Calculated properties

According to PET-MAD-S 1.6 (machine-learned potential), LiAuSi2 in P-6m2 has a volume per atom of 30.7 Å^3/atom.
At the DFT (r2SCAN) level, Ti3NiGa2C in Fd-3m shows a V_zz at the C nucleus of -0.29 ×10²¹ V/m² and an EFG asymmetry parameter η at the C site of 0.00.
According to DFT (r2SCAN), YAlSe3 in Pm has a ρ_calc of 4.12 g/cm3, a formation energy ΔE_cp relative to the most competing phases of 16 meV/atom and an atomisation energy per atom of 4.65 eV atom⁻¹.
According to r2SCAN+rVV10, Mn2IrTe6 in P-31m has a net moment μ_net of the free-standing layer of 5.66 μB per formula unit, an out-of-plane distance between a layer's outermost nuclei of 3.10 Å, a layer strain upon isolation from the bulk of -4.8 %, an interlayer d-spacing of the bulk of 5.69 Å and a shortest interlayer contact of 3.63 Å.
According to r2SCAN+rVV10, Cs5IBr4 in Immm has an energy above the hull (EAH) of 47 meV/atom, an atomisation energy per atom of 3.09 eV atom⁻¹, a ρ_calc of 3.77 g/cm3 and an energy of formation including the spin-orbit interaction of -1.957 eV atom⁻¹.
According to PBEsol+DMFT, Zn substituting for Al (site 1 of 3) in TaRh4Al5 in P4/mmm (1 in 20) has a maximum PM-phase persistent d-shell moment of 0.055 μ_B and a largest instantaneous d-electron local moment of 1.116 μ_B.
At the hybrid DFT (HSE06) level, LiNiTc2O8 in P-3m1 shows a maximum absolute site-projected moment within Ni spheres of 1.67 μ_B and a maximum absolute site-projected moment within Tc spheres of 0.21 μ_B.
At the r2SCAN with HSE06 band edges level, titanite-type CaGe2O5 in C2/c shows an n-type pinning energy below the conduction band minimum of 0.23 eV.
At the r2SCAN+D4 level, Nd3GaC3 in Pmma shows a ρ_calc of 6.42 g/cm3, a formation energy ΔE_cp relative to the most competing phases of 8 meV/atom and a density of states at the Fermi energy of 0.37 per eV per atom.
At the DFT (r2SCAN) level, ZrTi2Ir2In3 in Amm2 shows a colour parameter L* of 79, an a* value of 2, a b* value of 2 and a chroma C* of 3.
According to r2SCAN+rVV10, NdSBr in P2_1/c (at 600 K) has a third-order force as a percentage of the second-order force for classical thermal displacements of 26, a percentage contribution of four-phonon processes to the scattering of heat-carrying phonons of 15 and an off-diagonal contribution to lattice thermal conductivity in percent of 18.
At the r2SCAN + SOC level, C12H12N2O2S2 in P2_1/c shows a r2SCAN band gap with spin-orbit coupling of 3.08 eV.